A Mn atom occupying a Ca lattice site (MnCa) in fluorite calcium fluoride (substituted fraction x = 1/8) was studied in GAM, where its net spin magnetisation per cell equals 5 μB and its maximum atom-resolved spin moment equals 4.669 μB.
Within r2SCAN, the neutral Zn vacancy (VZn) (site 3 of 4) in ordered Mg0.5Zn0.5S0.875Se0.125 (space group Pm, monoclinic) (32 atoms per supercell) is found to have a net spin magnetisation per cell of 2 μB and a maximum atom-resolved spin moment of 0.363 μB.
Within r2SCAN, P substituting for O (site 2 of 4) in ScTaO4 (space group Pmn21) (1 in 16) is found to have a net spin magnetisation per cell of 1 μB and a maximum atom-resolved spin moment of 0.505 μB.
Within r2SCAN, a P atom occupying a Te lattice site (PTe) in Cs2PbTe2 (space group C2/c, monoclinic) (substituted fraction x = 1/12) is found to have a net spin magnetisation per cell of 1 μB and a maximum atom-resolved spin moment of 0.220 μB.
Within PBEsol, a Te atom occupying a Ta lattice site (TeTa) in lanthanum tantalate (LaTaO4) (space group Cmc21, orthorhombic) (25% Te substitution) (remark: doubtful: the moment doesn't fit the electron count, so bands are partly filled on this k-mesh) is found to have a net spin magnetisation per cell of 0.501 μB and a maximum atom-resolved spin moment of 0.082 μB.
The neutral Si vacancy (VSi) (site 2 of 2) in Hf3Si3N8 (space group C2, monoclinic) (28 atoms per supercell) was studied in BLYP (remark: doubtful: the moment doesn't fit the electron count, so bands are partly filled on this k-mesh), where its net spin magnetisation per cell equals 1.852 μB and its maximum atom-resolved spin moment equals 0.372 μB.
The neutral Ti vacancy (VTi) in Fr4TiSe4 (space group I-42m, tetragonal) (36 atoms per supercell) was studied in M06-SX, where its net spin magnetisation per cell equals 4 μB and its maximum atom-resolved spin moment equals 0.613 μB.
A Pt atom occupying an Al lattice site (PtAl) in rhombohedral perovskite BiAlO3 (substituted fraction x = 1/8) was studied in r2SCAN, where its net spin magnetisation per cell equals 1 μB and its maximum atom-resolved spin moment equals 0.614 μB.
Within HSE06, a neutral As vacancy in InGa2AlAs4 (space group I-42m) (32-atom cell) (remark: doubtful) is found to have a net spin magnetisation per cell of 0.000 μB and a maximum atom-resolved spin moment of 0.000 μB.
A Hg atom occupying a Ga lattice site (HgGa) in Ga2S2Se (space group I41md, tetragonal) (substituted fraction x = 1/12) was studied in WC (remark: doubtful: the moment doesn't fit the electron count, so bands are partly filled on this k-mesh), where its net spin magnetisation per cell equals 0.775 μB and its maximum atom-resolved spin moment equals 0.131 μB.
Within r2SCAN+D3(BJ), an Au atom occupying a Se lattice site (AuSe) in β-indium monoselenide (space group P63/mmc, hexagonal) (substituted fraction x = 1/16) (remark: doubtful: the moment doesn't fit the electron count, so bands are partly filled on this k-mesh) is found to have a net spin magnetisation per cell of 0.779 μB and a maximum atom-resolved spin moment of 0.091 μB.
A Mn atom occupying a vanadium lattice site (Mn_V) in Ta2NbVN4 (space group P-6m2, hexagonal) (substituted fraction x = 1/4) was studied in PBEsol+SOC (remark: doubtful), where its net spin magnetisation per cell equals 1.927 μB.